First-principles data

DFT (r2SCAN) gives LaCu5Sn (10-10) [#194] (remark: on (10−10), nearest to Cu) a DFT-r2SCAN reaction barrier for H2 dissociation starting from the free molecule and clean surface of 0.094 eV, a kinetic barrier to dissociation of surface-bound H2 with the r2SCAN meta-GGA of 0.21 eV and a transition-state (TS) energy for H2 splitting at the r2SCAN level of 0.09 eV.
DFT (r2SCAN) predicts that Cu2ZnSiTe2Se2 (101) [#5] (remark: on (101), next to Se and Si) has a DFT-r2SCAN reaction barrier for H2 dissociation starting from the free molecule and clean surface of 0.93 eV, a transition-state (TS) energy for H2 splitting at the r2SCAN level of 0.93 eV and a r2SCAN energy of H2 fragments coadsorbed on neighboring sites of -0.22 eV.